Simulation summary

r2SCAN+rVV10 predicts that V5Te6 (C2/m) (remark: the magnetic order is undecided) has a total spin moment of 0.00 μB per formula unit.
PBE gives La2(CN2)3 (C2/m) a total spin moment of 0.00 μB per formula unit.